{"formula": "SrLaO2Br", "sg": "No. 63", "case": "temperature: 300", "xc": "self-consistent phonons (a learned potential corrected by r²SCAN, on DFT's structure as the potential relaxed it when warm)", "lowest static frequency in the superlattice at 300 K by SCPH in a potential corrected to r2SCAN [cm⁻¹]": 7, "static frequency of the softest mode that doubles the cell at 300 K by SCPH in a potential corrected to r2SCAN [cm⁻¹]": 11, "static frequency of the lowest optical mode at Γ at 300 K by SCPH in a potential corrected to r2SCAN [cm⁻¹]": 33, "static frequency of the lowest optical mode at Γ, if it's polar, at 300 K by SCPH in a potential corrected to r2SCAN [cm⁻¹]": 33, "anharmonicity σ at 300 K by SCPH in a potential corrected to r2SCAN": 0.22, "volume at 300 K by SCPH in a potential corrected to r2SCAN [Å³ per atom]": 23.50}
{"formula": "SiGe", "sg": "No. 187", "case": "biaxially strained by -3.6% in the (10-10) plane", "xc": "r2SCAN", "lattice constant c [Å]": 6.218, "density [g/cm³]": 4.153, "mean distance to the nearest neighbour [Å]": 2.327, "shortest distance from Si to its first shell of neighbours [Å]": 2.305, "longest distance from Si to its first shell of neighbours [Å]": 2.379, "strain normal to the (10-10) plane [%]": 1.705}
{"formula": "CuAlTe2 (copper aluminum ditelluride)", "case": "2D sheet, uniaxially strained in-plane by +6%, normal to a shortest lattice vector", "xc": "PW91", "hole mass (harmonic mean over directions) [m_e]": 0.407, "energy relative to the unstrained cell [meV/atom]": 22.71}
{"formula": "(NH4)2HAsO4", "sg": "No. 14", "xc": "diffusion Monte Carlo on cohesion (with LDA's fixed nodes, against r²SCAN+rVV10)", "correction by diffusion Monte Carlo to the cohesive energy [eV per atom]": -0.02}
{"formula": "Pd2CuAg4Au2", "sg": "No. 12", "xc": "r²SCAN+rVV10", "density [g/cm³]": 12.79, "energy above competing phases [meV/atom]": 50, "cohesive energy [eV/atom]": 3.76, "states at Fermi level [per eV per atom]": 0.30}
{"formula": "Ra2MgCl6", "sg": "Fm-3m", "xc": "r²SCAN+rVV10", "volume [Å³ per atom]": 26.0}
{"formula": "LiH3F3(PF6)", "sg": "No. 146", "xc": "r2SCAN", "density [g/cm³]": 2.31, "energy above competing phases [meV/atom]": 38, "cohesive energy [eV/atom]": 3.78}
{"formula": "HfCu2In", "sg": "No. 225", "xc": "PET-OMAD-S (machine-learned potential)", "formation energy [eV per atom]": -0.20}